r2SCAN run on Ta6W2Ir in R-3 finished: modulus of rigidity = 89 GPa, elastic modulus = 239 GPa